Computed values

formula	space group	method	lowest photon energy with direct absorption coefficient α_dir ≥ 1 μm⁻¹ [eV]	calculated onset–gap separation (E_onset − E_gap) [eV]	lowest photon energy with direct absorption coefficient α_dir ≥ 10 μm⁻¹ [eV]	direct optical absorption coefficient α at λ = 589 nm [per μm]	limiting efficiency of a 0.5-micrometre-thick solar cell based on the direct absorption spectrum [%]
C6H12N2O4Pd	P-1, #2	r²SCAN+rVV10 shifted to the HSE06 gap	5.18	0.32	5.53	0.00	0.0
RbMgAuTe2	Cmme, #67	r²SCAN+rVV10 shifted to the HSE06 gap	3.04	0.26	3.53	0.00	3.8
C28H32Br2CuN8O2	P-1, #2	r²SCAN+rVV10 shifted to the HSE06 gap	5.75	1.77	6.33	0.00	0.0
PuF5 (plutonium(V) fluoride)	I4/m, #87	r²SCAN+rVV10 shifted to the HSE06 gap	3.88	0.20	5.69	0.00	0.1
CaPb2SnBr8	P2/m, #10	r²SCAN+rVV10 shifted to the HSE06 gap	3.47	0.36	3.55	0.00	1.2
BaAlCl5	C2/c, #15	r²SCAN+rVV10 shifted to the HSE06 gap	6.29	0.23	7.02	0.00	0.0
CsRb2I3	P-3m1, #164	r²SCAN+rVV10 shifted to the HSE06 gap	4.95	0.02	5.59	0.00	0.0
TlMgAlCl6	P312, #149	r²SCAN+rVV10 shifted to the HSE06 gap	5.45	0.05	5.78	0.00	0.0
KNaZrS3	C2/c, #15	r²SCAN+rVV10 shifted to the HSE06 gap	3.04	0.24	3.29	0.00	3.7
C19H14IN	P-1, #2	r²SCAN+rVV10 shifted to the HSE06 gap	3.02	0.01	3.03	0.00	4.3
CaMn(BO3)2	R-3, #148	r²SCAN+U shifted to the HSE06 gap	3.85	0.07	3.86	0.00	0.2
LiSrC3O3N3	C2/c, #15	r²SCAN shifted to the HSE06 gap	5.87	0.18	6.09	0.00	0.0
LiTlSrBr4	P21/m	r²SCAN shifted to the HSE06 gap + spin-orbit coupling	4.71	0.25	4.76	0.00	0.0
LiBF4·H2O	Pnna, #52	r²SCAN shifted to the HSE06 gap	9.66	0.24	11.19	0.00	0.0
Fr2GeF6	P-3m1	r²SCAN shifted to the HSE06 gap + spin-orbit coupling	8.08	0.06	8.91	0.00	0.0
CaMg30VO32	P4/mmm	r²SCAN+U shifted to the HSE06 gap	5.76	2.56	6.79	0.00	0.0